Calculated properties

- cubic LiRhTlV (F-43m, cubic): vdW-DF-C09 conduction-band effective mass 0.59 m_e
- rhombohedral Ge₄SSeTe₂ (R-3m, rhombohedral): v2-sregTM conduction-band effective mass 0.10 m_e
- tetragonal Al₂GaInN₄ (P-42m, tetragonal): PBEsol conduction-band effective mass 0.21 m_e
- monoclinic Cu₂GeHgSTe₃ (Cm, monoclinic): HSE06 with spin–orbit coupling conduction-band effective mass 0.19 m_e
- triclinic C₁₁H₈N₂ (P-1, triclinic): r2SCAN+rVV10 conduction-band effective mass 4.10 m_e
- monoclinic Mn₂Na₂O₆Pd (C2/m, monoclinic): r2SCAN+U conduction-band effective mass 2.70 m_e
- cubic BaH₄MgNi (P2₁3, cubic): r2SCAN conduction-band effective mass 1.10 m_e
- monoclinic FO₃TeTl (P2₁/m, monoclinic): PBEsol conduction-band effective mass 0.80 m_e
- C10H8BrAs3O2 (P21/m): r2SCAN+rVV10 conduction-band effective mass 3.21 m_e
- triclinic MnC₁₈N₅H₁₆O₄ (P-1, triclinic), +1.5% uniaxial strain along [001]: rVV10 (remark: doubtful: the cell isn't fully relaxed) conduction-band effective mass 3.06 m_e
- orthorhombic BiGaO₄ (Cmmm, orthorhombic): HSE06 conduction-band effective mass 0.15 m_e
- rhombohedral Ge₃Se₂SnTe₂ (R3m, rhombohedral), -2.25% uniaxial strain along [1-100]: r2SCAN+rVV10 (remark: doubtful: the gap is so narrow that the bands may be inverted) conduction-band effective mass 0.24 m_e
- monoclinic B₂CaH₁₆N₄ (C2/m, monoclinic): r2SCAN+rVV10 conduction-band effective mass 0.88 m_e
- monoclinic BaCuScTe₃ (P2₁/m, monoclinic): r2SCAN conduction-band effective mass 0.55 m_e
- orthorhombic Ag₂F₅OSb (Imm2, orthorhombic): r2SCAN conduction-band effective mass 0.54 m_e
- monoclinic CrF₂S₆ (C2/m, monoclinic): r2SCAN+rVV10 conduction-band effective mass 1.80 m_e
- Cs2Mg2SbBi (P4mm): r2SCAN+rVV10 conduction-band effective mass 0.30 m_e
- tetragonal hafnium germanate (I4₁/amd, tetragonal): r2SCAN+D3(BJ)-ATM conduction-band effective mass 0.47 m_e
- orthorhombic CsS₄SiTm (P2₁2₁2₁, orthorhombic): r2SCAN+rVV10 conduction-band effective mass 1.40 m_e
- Rb2BiPuTe4 (P2/m): r2SCAN+rVV10 conduction-band effective mass 8.90 m_e
- trigonal barium cadmium tantalate (P-3m1, trigonal): r2SCAN conduction-band effective mass 1.30 m_e
- triclinic As₂Mg₂O₅ (P-1, triclinic): r2SCAN conduction-band effective mass 1.20 m_e
- Ba3Ga2As4 (C2/c): r2SCAN+rVV10 conduction-band effective mass 0.49 m_e
- BaLaCuTiO6 (Pmma): r2SCAN conduction-band effective mass 1.40 m_e